Calculated properties

Fe(SO4)F (C2/c), (11-1) surface, ending in O over S, O and 2 O
functional: r2SCAN+U
filled surface states above valence top: 0.86 eV
tensile surface stress averaged over directions: 0.7 N/m

lithium rhodium neptunium selenide Li3RhNp2Se6 (#12)
functional: r²SCAN
mean electron effective mass: 0.77 electron masses

tavorite LiFe(PO4)(OH)
functional: HSE06
theoretical least direct gap: 4.01 eV

calcium indium germanide CaIn2Ge2 (#164)
functional: PET-OMAD-S (machine-learned potential)
elastic constant C44: 26.18 GPa
Poisson's ratio (Hill average): 0.262
longitudinal speed of sound in a polycrystal: 3.908 km/s
transverse speed of sound in a polycrystal: 2.218 km/s
elastic Debye temperature: 252.9 K

amorphous Al0.67Hf0.17La0.16O0.76N0.55
functional: r2SCAN+rVV10
remark: a learned potential made the glass; this method failed its lab check; its conductivities tend to be low
Allen-Feldman thermal conductivity (100 K): 0.346 W/(m K)
Allen-Feldman thermal conductivity (150 K): 0.523 W/(m K)
Allen-Feldman thermal conductivity (200 K): 0.662 W/(m K)
Allen-Feldman thermal conductivity (250 K): 0.767 W/(m K)
Allen-Feldman thermal conductivity (400 K): 0.944 W/(m K)
Allen-Feldman thermal conductivity (500 K): 1.00 W/(m K)

Al7BN8 (#8), Na_B defect
functional: r2SCAN with HSE06 band edges
remark: further charges may be stable
zero phonon line (electron capture at charge -1): 3.37 eV
relaxation energy (electron capture at charge -1): 0.70 eV
mean phonon energy (electron capture at charge -1): 84 meV
lower bound on the Huang Rhys factor (electron capture at charge -1): 8.4
classical barrier to nonradiative capture (electron capture at charge -1): 2.54 eV
emission peak if radiative (electron capture at charge -1): 2.67 eV

cesium chromium hydride CsCrH4 (#12)
functional: r2SCAN shifted to the HSE06 gap
refractive index at 589 nm (along b): 1.86
refractive index at 589 nm (perpendicular to the bc plane): 1.88
refractive index at 589 nm (along c): 2.33

cotunnite-type BaH2
functional: HSE06
theoretical least direct gap: 4.43 eV
theoretical band gap with spin-orbit coupling: 3.84 eV

Cu24MgAl7S32 (Cmm2)
functional: r²SCAN
net magnetic moment: 0.0 μB per atom

Au-In compound Au5In4 (#12)
functional: r²SCAN
absorption of a small sphere in water (400 to 700 nm): 12 μm²/μm³
absorption of a small sphere in water (700 to 1350 nm): 2.5 μm²/μm³

bismuth zinc iridium oxide BiZn2IrO8 (#65)
functional: r²SCAN
formation energy: -1.0 eV per atom

SrIrO4 (C2/c), neutral O vacancy, site 8f at 0.22 0.33 0.15, O-rich
functional: r²SCAN
unrelaxed formation energy: 3.07 eV
change of net moment: 2 μB